Calculated properties

* HoCu2In (Fm-3m): r2SCAN mean Bader charge on holmium atoms 1.46 e, mean Bader charge on copper atoms -0.63 e, mean Bader charge on indium atoms -0.21 e
* Sc2Mo2Ge2C (C2/m): r2SCAN mean Bader charge on scandium atoms 1.62 e, mean Bader charge on molybdenum atoms 0.32 e, mean Bader charge on germanium atoms -1.04 e, mean Bader charge on carbon atoms -1.80 e
* LaGdH2I4 (P-6m2): r2SCAN+rVV10 mean Bader charge on lanthanum atoms 1.80 e, mean Bader charge on gadolinium atoms 1.84 e, mean Bader charge on hydrogen atoms -0.62 e, mean Bader charge on iodine atoms -0.60 e
* C6H18F4GeP2 (P2_1/c): r2SCAN+rVV10 mean Bader charge on germanium atoms 2.26 e, mean Bader charge on carbon atoms -0.72 e, mean Bader charge on phosphorus atoms 1.87 e, mean Bader charge on hydrogen atoms 0.08 e, mean Bader charge on fluorine atoms -0.77 e
* BaYPd8B2 (P6/mmm): r2SCAN mean Bader charge on barium atoms 1.24 e, mean Bader charge on yttrium atoms 1.86 e, mean Bader charge on palladium atoms -0.42 e, mean Bader charge on boron atoms 0.13 e
* Ba2AuZn4Ga3 (P-4m2): r2SCAN mean Bader charge on barium atoms 1.24 e, mean Bader charge on gold atoms -0.84 e, mean Bader charge on zinc atoms -0.11 e, mean Bader charge on gallium atoms -0.39 e
* RbInS2 (C2/c): r2SCAN+rVV10 mean Bader charge on rubidium atoms 0.83 e, mean Bader charge on indium atoms 1.31 e, mean Bader charge on sulfur atoms -1.07 e
* C13H13ClCuN2O2 (P-1): r2SCAN+rVV10 mean Bader charge on nitrogen atoms -1.33 e, mean Bader charge on hydrogen atoms 0.12 e, mean Bader charge on copper atoms 1.07 e, mean Bader charge on carbon atoms 0.24 e, mean Bader charge on oxygen atoms -1.19 e, mean Bader charge on chlorine atoms -0.65 e
* NiPt2Cu2 (C2/m): r2SCAN mean Bader charge on nickel atoms 0.36 e, mean Bader charge on platinum atoms -0.48 e, mean Bader charge on copper atoms 0.30 e
* Cs3CePu2S6 (C2/m): r2SCAN+rVV10 mean Bader charge on cesium atoms 0.78 e, mean Bader charge on cerium atoms 1.88 e, mean Bader charge on plutonium atoms 1.84 e, mean Bader charge on sulfur atoms -1.32 e
* ZrNb4Ir5 (P4/mmm): r2SCAN mean Bader charge on zirconium atoms 1.51 e, mean Bader charge on niobium atoms 1.26 e, mean Bader charge on iridium atoms -1.31 e
* C7H7N2O8Pr (P-1): r2SCAN+rVV10 mean Bader charge on praseodymium atoms 2.35 e, mean Bader charge on carbon atoms 1.08 e, mean Bader charge on oxygen atoms -1.27 e, mean Bader charge on nitrogen atoms -1.29 e, mean Bader charge on hydrogen atoms 0.41 e